DFT results

- CrTiTe4 (P2/m): r2SCAN+rVV10 DOS at EF with SOC 0.33 per eV per atom
- Ca1 Pt1 Zn11 (C2/m, no. 12): r2SCAN DOS at EF with SOC 0.30 per eV per atom, E_coh (SOC) 2.06 eV/atom
- Br1 Re1 Th1 (P-3m1, no. 164): r2SCAN+rVV10 DOS at EF with SOC 0.49 per eV per atom
- Hf2 Rh5 Ti1 (Pbam, no. 55): r2SCAN DOS at EF with SOC 0.47 per eV per atom, E_coh (SOC) 6.31 eV/atom
- F2 Hg1 Mn1 (R-3m, no. 166): r2SCAN+U+rVV10 DOS at EF with SOC 0.014 per eV per atom
- Hf1 Pt1 Rh1 Zn1 (I-4m2, no. 119): r2SCAN DOS at EF with SOC 0.26 per eV per atom, E_coh (SOC) 5.41 eV/atom
- Y5PtZn4 (P4/mmm): r2SCAN DOS at EF with SOC 0.75 per eV per atom, E_coh (SOC) 3.71 eV/atom
- Au2 Co1 Sc8 (C2/m, no. 12): r2SCAN DOS at EF with SOC 0.50 per eV per atom
- Fe4Co2SnSi (P-4m2): r2SCAN DOS at EF with SOC 0.65 per eV per atom
- anti-ThCr2Si2-type Ho2BiO2: r2SCAN DOS at EF with SOC 0.10 per eV per atom
- La1 Ni1 Pd1 Sn2 (P4/nmm, no. 129): r2SCAN DOS at EF with SOC 0.56 per eV per atom
- shandite-type Ni3Sn2S2 (R-3m, no. 166): r2SCAN DOS at EF with SOC 0.40 per eV per atom
- Ga1 In1 Ir1 Sr1 (R3m, no. 160): r2SCAN DOS at EF with SOC 0.35 per eV per atom
- Au6ZnAl (I4/mmm): r2SCAN DOS at EF with SOC 0.25 per eV per atom
- Fe1 Ir4 Ru1 (Cmc2_1, no. 36): r2SCAN DOS at EF with SOC 0.85 per eV per atom, E_coh (SOC) 6.08 eV/atom
- Au2 Sr1 Y2 (P4/mbm, no. 127): r2SCAN DOS at EF with SOC 0.88 per eV per atom
- EuBi2 (Cmcm): r2SCAN+rVV10 DOS at EF with SOC 0.54 per eV per atom
- Ni1 Pd1 Pt1 Sc1 (Pmmm, no. 47): r2SCAN DOS at EF with SOC 0.71 per eV per atom
- Co2 La3 Sn4 (C2/m, no. 12): r2SCAN DOS at EF with SOC 0.51 per eV per atom
- Ba4 Ca1 Ir3 O12 (C2/m, no. 12): r2SCAN DOS at EF with SOC 0.40 per eV per atom
- Co2 Mg2 Sn1 (P4/mbm, no. 127): r2SCAN DOS at EF with SOC 0.71 per eV per atom
- S2 Sn1 Zr1 (R-3m, no. 166): r2SCAN DOS at EF with SOC 0.50 per eV per atom
- Ta5 Ti1 W6 (Immm, no. 71): r2SCAN DOS at EF with SOC 0.91 per eV per atom, E_coh (SOC) 7.37 eV/atom
- Au2 Ba5 Ir1 (C2/c, no. 15): r2SCAN DOS at EF with SOC 0.53 per eV per atom
- Zr2Ir3Al (P63/mmc): r2SCAN DOS at EF with SOC 0.73 per eV per atom, E_coh (SOC) 6.63 eV/atom
- Ca1 Pd2 Sn1 (P6_3/mmc, no. 194): r2SCAN DOS at EF with SOC 0.52 per eV per atom
- Hf1 Ir1 Nb2 (F-43m, no. 216): r2SCAN DOS at EF with SOC 0.72 per eV per atom, E_coh (SOC) 6.74 eV/atom
- Ce1 Hg4 Mg2 Pu1 (R-3m, no. 166): r2SCAN DOS at EF with SOC 0.67 per eV per atom
- Ir2 La1 Pt1 Y2 Zn3 (Amm2, no. 38): r2SCAN DOS at EF with SOC 0.49 per eV per atom, E_coh (SOC) 4.60 eV/atom
- Au1 Ge1 Zn1 (F-43m, no. 216): r2SCAN DOS at EF with SOC 0.28 per eV per atom
- Au1 Mg1 Pd1 Zn1 (F-43m, no. 216): r2SCAN DOS at EF with SOC 0.31 per eV per atom
- Fe1 Se6 Ta2 (C2/m, no. 12): r2SCAN+rVV10 DOS at EF with SOC 0.17 per eV per atom